Simulation summary

Y2Au3Ge (space group Pmm2) by PET-OMat-S (machine-learned potential) -> cell volume (Z = 1) 128.6 Å³
Ni3(PO4)(P2O7) (space group P21/c) by r²SCAN+U -> conventional cell volume (Z = 4) 782.7 Å³, volume per atom 11.51 Å³